fergusonite YNbO4 [C2/c], Cl-for-O substitution, at (0.16, 0.29, 0.66), Wyckoff 8f; r²SCAN with HSE06 band edges (remark: further charges may be stable); zero phonon line (hole capture at charge 0) 3.82 eV; relaxation energy (hole capture at charge 0) 0.93 eV; mean phonon energy (hole capture at charge 0) 69 meV; lower bound on the Huang Rhys factor (hole capture at charge 0) 13.5; classical barrier to nonradiative capture (hole capture at charge 0) 2.26 eV; emission peak if radiative (hole capture at charge 0) 2.89 eV
rhombohedral Ag2TeCl6 [R-3], ordered R-3 structure with 33% unlike-atom pairs; r²SCAN+D3(BJ); density 4.130 g/cm³; mean distance to the nearest neighbour 2.598 Å; lattice constant a 6.454 Å; lattice constant c 37.19 Å
monoclinic K3P2 [C2/c]; hybrid DFT (HSE06); calculated band gap 0.1 eV
orthorhombic SrZrF6 [Cmme], Cr-for-Zr substitution, in the growth regime where the defect forms most readily; r²SCAN with HSE06 band edges; formation energy with Fermi level at valence band top (charge +2) -1.71 eV; formation energy with Fermi level at valence band top (charge +1) -0.68 eV; formation energy with Fermi level at valence band top (charge 0) 1.36 eV; formation energy with Fermi level at valence band top (charge -1) 5.17 eV; formation energy with Fermi level at valence band top (charge -2) 11.91 eV
orthorhombic PdZnAl3 [Cmce]; DFT (r2SCAN); unscreened plasma energy of free electrons 5.34 eV; least unscreened plasma energy over polarisations 4.62 eV; lowest plasmon 16.20 eV; plasmonic quality −ε1/ε2 at 633 nm 0.40; sunlight absorbed by an opaque piece 27 %; daylight through a 10 nm film 10 %
cubic Ra2ZnIrO6 [Fm-3m]; r²SCAN shifted to the HSE06 gap; direct absorption at 589 nm 2.5 per μm; efficiency of an ideal solar cell 0.5 μm thick by direct absorption 21.6 %
Ba2UO2(PO4)2 [P-1], (01-1) surface, ending in O over 2 O; DFT (r2SCAN); surface energy 0.3 J/m2
orthorhombic YCo2Cu2Al [Cmmm]; DFT (PBEsol); volume 14 Å³/atom